First-principles data

According to r2SCAN with HSE06 band edges, interstitial H in SrSc2(SeO3)4 (P-1) has a PL FWHM (300 K, hole capture, initial charge -1) of 0.73 eV.

According to DFT-HSE06, a N-on-B antisite (NB) in h-boron nitride (remark: further charges may be stable) has a free-to-bound emission linewidth at 300 K (electron capture in charge state +1) of 0.68 eV.

According to r2SCAN with HSE06 band edges, O on P's site in CuPt-ordered Ga2AsP (R3m) (remark: further charges may be stable) has a PL FWHM (300 K, hole capture, initial charge 0) of 0.37 eV.

According to r2SCAN with HSE06 band edges, a F-on-O antisite (FO) in LiHo₃Ge₂O₈F₂ (C2/c, #15) (Wyckoff site 8f, x = 0.23, y = 0.41, z = 0.67) has a PL FWHM (300 K, hole capture, initial charge -1) of 0.80 eV.

According to r2SCAN with HSE06 band edges, Al on Si's site in Mg2SiO4 (P-3m1) (remark: further charges may be stable) has a free-to-bound emission linewidth at 300 K (electron capture in charge state 0) of 0.78 eV.

According to r2SCAN+rVV10 with HSE06 band edges, a Sn-on-As antisite (SnAs) in chalcopyrite MgSnAs₂ (I-42d, #122) has a PL FWHM (300 K, hole capture, initial charge -1) of 0.23 eV.

At the r2SCAN with HSE06 band edges level, a Fe substitutional on Cu (FeCu) in YCuTeS (P2₁/c, #14) (remark: further charges may be stable) shows a PL FWHM (300 K, hole capture, initial charge 0) of 0.22 eV.

At the r2SCAN with HSE06 band edges level, a K substitutional on Ba (KBa) in Ruddlesden-Popper Ba₂ZrO₄ shows a free-to-bound emission linewidth at 300 K (electron capture in charge state 0) of 0.63 eV.

According to r2SCAN with HSE06 band edges, a Zn-site vacancy (VZn) in CaZnSi₂O₆ clinopyroxene (remark: further charges may be stable) has a free-to-bound emission linewidth at 300 K (electron capture in charge state -1) of 0.80 eV.

According to r2SCAN with HSE06 band edges, an Al substitutional on Si (AlSi) in beta-lutetium disilicate has a free-to-bound emission linewidth at 300 K (electron capture in charge state 0) of 0.61 eV.

At the r2SCAN+rVV10 with HSE06 band edges level, a F substitutional on Te (FTe) in BaAl₂Te₄ (P4/nbm, #125) shows a PL FWHM (300 K, hole capture, initial charge 0) of 0.54 eV.

According to DFT-HSE06, an O-site vacancy (VO) in BaLu₂O₄ (Pnma, #62) (crystallographic site 4c, frac. coords. [0.07, 0.25, 0.57]) (remark: further charges may be stable) has a PL FWHM (300 K, hole capture, initial charge +1) of 0.56 eV.